Computed values

According to PET-OMat-S (machine-learned potential), Hf₈Fe₃Ni in P422 has a volume of the unit cell (12 atoms) of 218.2 Å³.
According to PET-OMat-S (machine-learned potential), CaPdGa₂Ge in I4mm has a volume of the unit cell of 198.3 Å³ and a number of atoms in the cell of 10.
At the PBEsol level, TiTa4Mn5 in P4/mmm shows a volume of the unit cell of 136.4 Å³, a number of atoms in the cell of 10 and a volume per atom of 13.64 Å³.
According to optB86b-vdW, Zr₂O in Pnnm has a volume of the unit cell (Z = 2) of 94.28 Å³.
At the PBEsol level, Ni₃GeSi₂ in P2₁/m shows a volume of the unit cell (Z = 2) of 142.1 Å³ and a volume per atom of 11.84 Å³.
At the r2SCAN level, Ta4MoPd in P4/mmm shows a volume of the unit cell (Z = 1) of 102.5 Å³.
According to r2SCAN, NaTa2C3 in P-3m1 has a volume of the unit cell of 75.24 Å³, a number of atoms in the cell of 6 and a volume per atom of 12.54 Å³.
According to PET-MAD-S 1.6+D3(BJ) (machine-learned potential), chalcopyrite AgGaSe₂ has a volume of the unit cell of 390.5 Å³ and a number of atoms in the cell of 16.